Calculations on niobium on the tin site in SnAlSbO6 (P-31c, No. 163) with r2SCAN with HSE06 band edges (remark: further charges may be stable) yield a zero-phonon line (ZPL) for hole capture at q = 0 of 3.06 eV, a lattice relaxation energy for hole capture by the 0 charge state of 0.79 eV, an avg. phonon energy (h⁺ capture at q = 0) of 91 meV, a lower bound on the HR factor for hole capture at charge 0 of 8.7, a classical barrier ΔEb for non-radiative hole capture in the 0 charge state of 1.62 eV and a PL peak position for radiative hole capture by the 0 charge state of 2.26 eV.

Calculations on iron on the dysprosium site in AgDy3GeS7 (P6_3, No. 173) with r2SCAN with HSE06 band edges yield a ZPL energy for electron capture by the 0 charge state of 1.95 eV, a relaxation energy E_rel (electron capture, initial charge 0) of 0.37 eV, an average phonon energy for electron capture in charge state 0 of 26 meV, a Huang–Rhys factor S (lower bound, electron capture, q = 0) of 14.2, a classical barrier for nonradiative electron capture in the 0 charge state of 1.69 eV and an emission peak energy for radiative electron capture in charge state 0 of 1.58 eV.

With r2SCAN with HSE06 band edges, we obtain for a gallium vacancy in ordered In1.5Ga0.5O3 (Ia-3, No. 206) (remark: further charges may be stable) a ZPL energy for electron capture by the +1 charge state of 1.40 eV, a relaxation energy E_rel (electron capture, initial charge +1) of 1.60 eV, an average phonon energy for electron capture in charge state +1 of 73 meV and a classical barrier for nonradiative electron capture in the +1 charge state of 0.01 eV.

Calculations on a lithium-on-zinc antisite in LiZn(CO3)(OH) (Pmn2_1, No. 31) with r2SCAN with HSE06 band edges (remark: further charges may be stable) yield a ZPL energy for electron capture by the 0 charge state of 3.77 eV, a relaxation energy E_rel (electron capture, initial charge 0) of 1.22 eV, an average phonon energy for electron capture in charge state 0 of 108 meV, a Huang–Rhys factor S (lower bound, electron capture, q = 0) of 11.3, a classical barrier for nonradiative electron capture in the 0 charge state of 1.33 eV and an emission peak energy for radiative electron capture in charge state 0 of 2.55 eV.

Calculations on niobium on the tungsten site in WCa3O6 (R-3, No. 148) (Wyck. 3b, frac. coords. 0 0 0.5) with r2SCAN with HSE06 band edges yield a ZPL energy for electron capture by the 0 charge state of 3.39 eV, a relaxation energy E_rel (electron capture, initial charge 0) of 1.35 eV, an average phonon energy for electron capture in charge state 0 of 54 meV, a Huang–Rhys factor S (lower bound, electron capture, q = 0) of 25.1, a classical barrier for nonradiative electron capture in the 0 charge state of 0.78 eV and an emission peak energy for radiative electron capture in charge state 0 of 2.04 eV.

Calculations on an oxygen vacancy in bixbyite In2O3 (Ia-3, No. 206) with r2SCAN with HSE06 band edges (remark: further charges may be stable) yield a zero-phonon line (ZPL) for hole capture at q = +1 of 2.37 eV, a lattice relaxation energy for hole capture by the +1 charge state of 0.55 eV, an avg. phonon energy (h⁺ capture at q = +1) of 42 meV, a lower bound on the HR factor for hole capture at charge +1 of 12.9, a classical barrier ΔEb for non-radiative hole capture in the +1 charge state of 1.51 eV and a PL peak position for radiative hole capture by the +1 charge state of 1.82 eV.

Calculations on selenium on the phosphorus site in beta-ZnP2 (P2_1/c, No. 14) (atomic position 4e: 0.38, 0.57, 0.72) with r2SCAN with HSE06 band edges yield a ZPL energy for electron capture by the +1 charge state of 0.80 eV, a relaxation energy E_rel (electron capture, initial charge +1) of 0.23 eV, an average phonon energy for electron capture in charge state +1 of 29 meV, a Huang–Rhys factor S (lower bound, electron capture, q = +1) of 8.0, a classical barrier for nonradiative electron capture in the +1 charge state of 0.35 eV and an emission peak energy for radiative electron capture in charge state +1 of 0.57 eV.

Calculations on O on N's site in Mg3WN4 (Pmn21) (site 2a at 0 0.14 0.6) with r2SCAN with HSE06 band edges yield a zero-phonon line (ZPL) for hole capture at q = 0 of 3.77 eV, a lattice relaxation energy for hole capture by the 0 charge state of 0.86 eV, an avg. phonon energy (h⁺ capture at q = 0) of 81 meV, a lower bound on the HR factor for hole capture at charge 0 of 10.6, a classical barrier ΔEb for non-radiative hole capture in the 0 charge state of 2.48 eV and a PL peak position for radiative hole capture by the 0 charge state of 2.92 eV.